* SrBiTaO6(10-10) surface (P-31c), outermost layer Bi (out of BiTa), subsurface half a layer of O, half a layer of O, Ta (out of BiTa) and Sr2O4, from the bulk band edges: HSE06 hybrid DFT surface ionization potential 6.94 eV
* YSn2 (Cmcm): rVV10 density of states N(E) averaged over approximately E_F ± 0.2 eV 0.454 states/eV per atom
* NbWC2 (Pmm2), +2% axial strain in the [100] direction: DFT (PBEsol) volume per atom 10.9 Å³ per atom
* NbRh2Al3 (P4/mmm): r2SCAN meta-GGA K_0 187 GPa
* V3Co4Ga (P4/mmm): r2SCAN meta-GGA ΔE_f -0.21 eV per atom
* CeSmHo2N4 (P2/m): r2SCAN meta-GGA shortest Ho–N distance 2.44 Å, shortest Ce–N distance 2.48 Å, shortest Sm–N distance 2.51 Å
* ordered Mg0.5Cd0.5S (Pmmn): r2SCAN meta-GGA volume per atom 19.0 Å³ per atom
* CaPdGa (Pnma): r2SCAN meta-GGA magnitude of e²qQ/h at the Pd site 98.5 MHz, highest NQR transition frequency for Pd 29.6 MHz, Ga-site V_zz 2.86 ×10²¹ V/m², EFG asymmetry parameter η at the Ga site 0.75, magnitude of e²qQ/h at the Ga site 11.8 MHz, highest NQR transition frequency for Ga 6.45 MHz
* SrHOF (P63mc): r2SCAN meta-GGA calculated band gap 5.32 eV
* Pd4Cu (I4/mmm): r2SCAN meta-GGA shear modulus μ 51 GPa
* NiSn4 (I4/mmm): r2SCAN meta-GGA lowest q = 0 optical phonon frequency ν_opt (minus sign if imaginary) 31.33 cm-1
* Sc3BO6 (Cmc21): r²SCAN+rVV10 largest longitudinal-mode acousto-optic figure of merit 0.42 10⁻¹⁵ s³/kg, Brillouin figure (n⁷p²/ρv)_max 42.7 10⁻⁹ m² s/kg, pressure coefficient of the mean refractive index 0.45 10⁻³ per GPa, stress-optical constant C_max 3.62 per TPa
* Ac4N2Te2Se (C2/m): r²SCAN+rVV10 average electron effective mass 0.80 mₑ
* BeCd2Se3 (P3m1): DFT (PBEsol) lowest q = 0 optical phonon frequency ν_opt (minus sign if imaginary) 23.15 cm-1
* Ta5Cu4Ge4 (I4/m): r2SCAN meta-GGA stiffness coefficient c16 2.3 GPa
* cubic MgSe (100) with a tetragonal Cr5B3 (001) overlayer: r²SCAN+rVV10 (remark: this method failed a lab check: work of separation) work per unit area to separate the interface into two free surfaces 2.06 J/m^2
* Be4TeO7 (F-43m): r2SCAN meta-GGA density ρ 4.20 g/cc, energy above the convex hull of competing phases -62 meV atom⁻¹, cohesive energy 5.47 eV per atom [measured: density = 4.2 g/cm³ (cubic, powder, measured density)]
* Tl2CuCdCl6 (I4/m): r²SCAN+U+rVV10 calculated direct gap E_g^dir 1.12 eV, calculated fundamental gap including spin–orbit effects 1.11 eV
* Cs2Mn3S4 (Ibam): r²SCAN+rVV10 valence-band separation E_v1 − E_v2 within the VBM spin channel 0.01 eV
* Li2CrO4·2H2O (P212121): r²SCAN shifted to the HSE06 gap refractive index along the a axis at 589 nm 1.84, n (E ∥ b, λ = 589 nm) 1.88, n (E ∥ c, λ = 589 nm) 1.87
* BaPtZn (P63/mmc), +2% uniaxial deformation along [11-20], cell otherwise fixed: r2SCAN meta-GGA lowest q = 0 optical phonon frequency ν_opt (minus sign if imaginary) 46.01 cm-1
* C6H11ClNO2Rh (P-1): r²SCAN+rVV10 B/G 2.92, longitudinal wave speed c_L 2.77 km s⁻¹, v_t 1.34 km s⁻¹, average speed of sound 1.51 km s⁻¹, Debye temperature (Θ_D) 206 K, κ_L,min 0.64 W m⁻¹ K⁻¹
* MgCdBeSnS4 (I-4): r2SCAN meta-GGA calculated band gap 0.67 eV
* BiPdTeO6 (P-31c): r2SCAN meta-GGA 5s-projected electron count per Te site in the occupied bands 0.7, occupied Te 5s band centre relative to the VBM -10.86 eV, 5p-projected electron count per Te site in the occupied bands 1.3, occupied Te 5p band centre relative to the VBM -6.86 eV, 2p-projected electron count per O site in the occupied bands 5.0, occupied O 2p band centre relative to the VBM -4.18 eV
* HfFe3Zn9 (C2/m): r²SCAN + spin-orbit coupling spin magnetisation 0.16 T
* Sc2AsP (I41/amd): r2SCAN meta-GGA total magnetic moment per atom 0.00 μ_B/atom
* kagome CoSn: r2SCAN meta-GGA highest magnetic moment on any atom 1.11 μB, saturation magnetization 0.00 T, absolute spin polarisation at the Fermi level 0.00 %, FM stabilisation energy against the most favourable competing order -26.6 meV per magnetic atom
* FeSeS (Pmn21), at T = 300 K: r2SCAN meta-GGA ω at 50% κ_ph accumulation 116 cm-1, ω at 90% κ_ph accumulation 227 cm-1
* SbSeBr (Pnma): r²SCAN+rVV10 occupied Br 4p band centre relative to the VBM -2.13 eV
* FeTe (P63/mmc): r2SCAN meta-GGA total magnetic moment per atom 1.41 μ_B/atom
* Ti4WC4N (R-3m): r2SCAN meta-GGA wavelength at the reflectance minimum 560 nm, R at the reflectance dip 33 %
* TiV3C2AsP (Cm): r2SCAN meta-GGA formation energy referenced to the P3m1 phases of TiV3C2P2 and TiV3C2As2 6.905 meV atom⁻¹